First-principles data

r²SCAN+rVV10 run on ilmenite-type TlSbO3, at a temperature of 300 K finished: lattice thermal conductivity (a) = 4.8 W/(m K), lattice thermal conductivity (b) = 4.8 W/(m K), lattice thermal conductivity (c) = 0.76 W/(m K)
HSE06+D3 run on ZnHgS2 (P-4m2, No. 115) finished: calculated least direct gap = 1.64 eV, calculated band gap with spin-orbit coupling = 1.63 eV, density = 6.26 g/cm³, energy above competing phases = 18 meV/atom
r²SCAN with HSE06 band edges run on TaInBa2O6 (Fm-3m, No. 225), indium-on-barium antisite (InBa) (remark: further charges may be stable) finished: emission width at 300 K (electron capture at charge +1) = 0.80 eV
r2SCAN run on IrYLa2Sr (P4/mmm, No. 123) finished: nearest neighbours (La–Ir) = 2.85 Å, nearest neighbours (Y–Ir) = 2.86 Å, nearest neighbours (Sr–Y) = 4.03 Å
r2SCAN run on NaCdPO4 (Pnma) finished: gap slope with pressure = 59.3 meV/GPa, calculated gap slope with log volume = -5.18 eV, calculated least direct gap slope with log volume = -5.18 eV, hydrostatic bulk modulus = 87.4 GPa
r2SCAN run on CuSb (P63/mmc, No. 194) finished: magnetic moment = 0.00 μB per atom
r²SCAN with HSE06 band edges run on NiAgSbS3 (P212121, No. 19), nickel-on-silver antisite (NiAg) (remark: further charges may be stable) finished: unpaired electrons (charge +1) = 2, unpaired electrons (charge 0) = 1
r²SCAN+U run on Na2V3O13P2 (Pccn, No. 56) finished: formation energy = -2.47 eV per atom